r²SCAN predicts that La4SiO8 (space group Pnma, No. 62) has an electron density of states mass of 7.8 m_e, an effective density of conduction states at 300 K of 5.5e+20 per cm³, a distance to the next conduction band of 0.00 eV, a hole mass of 2.9 m_e, a hole density of states mass of 7.0 m_e and an effective density of valence states at 300 K of 4.6e+20 per cm³.
r2SCAN+rVV10 predicts that CsK3ZnSb2 (space group P63/mmc) has an electron density of states mass of 0.43 m_e, an effective density of conduction states at 300 K of 7.2e+18 per cm³, a distance to the next conduction band of 0.38 eV, a hole mass of 1.5 m_e, a hole density of states mass of 4.0 m_e and an effective density of valence states at 300 K of 2e+20 per cm³.
r2SCAN+rVV10 gives C10H15CuN3O4 (space group P-1, No. 2) an electron density of states mass of 15 m_e, an effective density of conduction states at 300 K of 1.5e+21 per cm³, a distance to the next conduction band of its spin of 1.51 eV, a hole mass of 40 m_e, a hole density of states mass of 16 m_e and an effective density of valence states at 300 K of 1.6e+21 per cm³.
Experimentally, TiO2 (anatase, I41/amd) has a hole mass of 0.8 m_e (298 K). r²SCAN predicts that TiO2 (titanium(IV) oxide) (space group Pbcn, No. 60) has an electron density of states mass of 2.4 m_e, an effective density of conduction states at 300 K of 9e+19 per cm³, a distance to the next conduction band of 0.00 eV, a hole mass of 3.5 m_e, a hole density of states mass of 3.9 m_e and an effective density of valence states at 300 K of 1.9e+20 per cm³.
r2SCAN+rVV10 predicts that NaAgSnBr4 (space group Imma, No. 74) has an electron density of states mass of 1.1 m_e, an effective density of conduction states at 300 K of 3e+19 per cm³, a distance to the next conduction band of 0.13 eV, a hole mass of 2.1 m_e, a hole density of states mass of 5.2 m_e and an effective density of valence states at 300 K of 2.9e+20 per cm³.
r2SCAN+rVV10 predicts that HgS (space group Fddd) has an electron density of states mass of 0.17 m_e, an effective density of conduction states at 300 K of 1.8e+18 per cm³, a distance to the next conduction band of 1.86 eV, a hole mass of 0.45 m_e, a hole density of states mass of 0.95 m_e and an effective density of valence states at 300 K of 2.3e+19 per cm³.
r²SCAN predicts that wolframite-type GaTaO4 (space group P2/c) has an electron density of states mass of 1.7 m_e, an effective density of conduction states at 300 K of 5.4e+19 per cm³, a distance to the next conduction band of 0.02 eV, a hole mass of 2.7 m_e, a hole density of states mass of 7.3 m_e and an effective density of valence states at 300 K of 5e+20 per cm³.
r²SCAN gives K4Ac3PuO8 (space group R-3m, No. 166) an electron density of states mass of 2.4 m_e, an effective density of conduction states at 300 K of 9.4e+19 per cm³, a distance to the next conduction band of its spin of 0.15 eV, a distance to the conduction bottom of the other spin of 0.10 eV, a hole density of states mass of 11 m_e and an effective density of valence states at 300 K of 9.2e+20 per cm³.
r²SCAN predicts that SrLaON (space group Pmma, No. 51) has an electron density of states mass of 0.43 m_e, an effective density of conduction states at 300 K of 7.1e+18 per cm³, a distance to the next conduction band of 0.59 eV, a hole mass of 0.70 m_e, a hole density of states mass of 3.3 m_e and an effective density of valence states at 300 K of 1.5e+20 per cm³.
r2SCAN+U gives Mn2SnO4 (manganese orthostannate) (space group Imma, No. 74) an electron density of states mass of 0.18 m_e, an effective density of conduction states at 300 K of 1.9e+18 per cm³, a distance to the next conduction band of its spin of 2.90 eV, a distance to the conduction bottom of the other spin of 0.34 eV, a hole mass of 2.8 m_e and a hole density of states mass of 5.4 m_e.
r2SCAN+rVV10 predicts that RbNaWS4 (space group P21/m, No. 11) has an electron density of states mass of 1.2 m_e, an effective density of conduction states at 300 K of 3.2e+19 per cm³, a distance to the next conduction band of 0.43 eV, a hole mass of 1.6 m_e, a hole density of states mass of 3.9 m_e and an effective density of valence states at 300 K of 2e+20 per cm³.
r2SCAN+rVV10 predicts that C12H5Cl5 (space group P-1) has an electron density of states mass of 3.6 m_e, an effective density of conduction states at 300 K of 1.7e+20 per cm³, a distance to the next conduction band of 0.11 eV, a hole mass of 5.1 m_e, a hole density of states mass of 6.3 m_e and an effective density of valence states at 300 K of 4e+20 per cm³.